First-principles data

Formula	Space group	Case	Theory	Remark	Result	lab value
ordered W0.5Mo0.5S2	Amm2	Mo-site vacancy (VMo), in the growth that favours it most	r2SCAN+rVV10 with HSE06 band edges	further charges may be stable	formation energy with Fermi level at valence band top (charge -4) 8.64 eV	-
SrCaRu2O8	P-3m1	-	r2SCAN shifted to the HSE06 gap	-	calculated onset above band gap 0.11 eV; onset of direct absorption at 10 per μm 2.78 eV; direct absorption at 589 nm 0.00 per μm; efficiency of an ideal solar cell 0.5 μm thick by direct absorption 9.4 %	-
PuBr2F4	P-1	-	r2SCAN+rVV10	-	sizes of spin moments (with spin-orbit coupling, Pu) 3.52 μB; net spin moment (with spin-orbit coupling) 3.87 μB per formula unit	-
AlHSe	Pnnm	-	r2SCAN+rVV10	-	energy above hull 32 meV/atom; cohesive energy 3.48 eV/atom; density 3.15 g/cm³	-
TiVF6	R-3	-	r2SCAN+U	-	Curie temperature 76 K; mean field temperature 88 K; Curie Weiss temperature 88 K; magnon bandwidth 22 meV; spin wave stiffness 104 meV Å²; exchange stiffness 1.1 pJ/m	-
CaLaRu2Si4	Pm	-	r2SCAN	metallic, and in good metals electrons carry most of the heat	bulk over shear modulus 1.99; longitudinal sound speed 6.04 km/s; transverse sound speed 3.31 km/s; mean sound speed 3.69 km/s; Debye temperature 415 K; minimum lattice thermal conductivity 1.0 W/(m K)	-
PdF4	Fdd2	at 300 K	r2SCAN	-	median free path (heat carriers) 18 nm; median speed (heat carriers) 2.1 km/s; median lifetime (heat carriers) 7.8 ps	-
Fe2CoIr6	P-31m	-	optB86b-vdW	-	density of states within about 0.4 eV of the Fermi level 1.125 states/eV per atom; spin polarisation near the Fermi level -5.15 %; largest spin moment on one atom 2.465 μB; energy of mixing from FeIr2 and CoIr2 in the P-3m1 structure -6.915 meV/atom	-
HfSe3	P21/m	-	TASK	-	median energy of the optical transitions 5.202 eV	-
Ba4Bi3SbO12	C2/m	-	HSE06 with spin–orbit coupling	-	undoped conductivity over relaxation time (best conducting, 900 K) 0.0034 ×10¹⁸ per Ω m s; undoped conductivity over relaxation time (second, 900 K) 0.0032 ×10¹⁸ per Ω m s; undoped conductivity over relaxation time (third, 900 K) 0.0025 ×10¹⁸ per Ω m s	-
ordered W0.25Mo0.75Se2	P-6m2	-2% biaxial strain in the (0001) plane	GW (G0W0 from r2SCAN)	-	calculated band gap 1.39 eV	-
RbPtSi	Cmce	-	r2SCAN	-	calculated band gap with spin-orbit coupling 0.00 eV	-
Y2Zn3Al	Cm	-	r2SCAN	-	bulk modulus 74 GPa	-
Ag2ZnSiO4	Pc	-	r2SCAN	-	electronic permittivity 4.05; ionic permittivity 5.42; refractive index 2.01; birefringence 0.017; reflectance below the gap 0.113; electronic polarisability 12.5 Å³ per formula unit	-
BaCO3	Ama2	on the lattice of SrCO3	HSE06+BSE	-	binding energy of the lowest direct exciton 2.146 eV; refractive index at 589 nm with excitons 1.782	unstrained BaCO3 (Pnma): refractive index 1.6 (pigment)
Mg3RhCu	Cmcm	-	r2SCAN	-	absorption of a small sphere in water (400 to 700 nm) 22 μm²/μm³; absorption of a small sphere in water (700 to 1350 nm) 4.6 μm²/μm³	-
AgI(110) on a cubic GaN(110) substrate	-	-	r2SCAN+rVV10 with HSE06 band edges	-	valence offset (film less substrate) 0.436 eV; conduction offset (film less substrate) -0.292 eV	-
Sc4AsTe4	I4/m	-	PBEsol	-	energy of formation -1.21 eV per atom	-
WFe5	P-62m	-	LDA	doubtful	density of states within about 0.2 eV of the Fermi level 1.165 states/eV per atom	-
La2PtZn3	Pmm2	-	r2SCAN	-	width of hyperbolic range 0.00 eV; mean interband ε2 from 800 to 2500 nm 53	-
Mg0.375Zn0.625V2O4	I41/a	random solid solution	r2SCAN+U	-	volume 10.7 Å³ per atom	-
Ti5B2As	I4/mcm	-	r2SCAN	-	field gradient Vzz (B) 0.40 ×10²¹ V/m²; field gradient's asymmetry (B) 0.39; quadrupole coupling size (B) 0.394 MHz; highest NQR line (B) 0.202 MHz; field gradient Vzz (As) 5.98 ×10²¹ V/m²; field gradient's asymmetry (As) 0.00	-
PuSbI6	C2	-	r2SCAN+rVV10	-	cohesive energy 2.78 eV/atom; density 5.43 g/cm³; formation energy with spin-orbit coupling -0.854 eV/atom	-
Pt2B	P63/mmc	-	PET-OMat-S (machine-learned potential)	-	lowest optical phonon at the zone centre (negative if imaginary) 20.97 cm⁻¹	-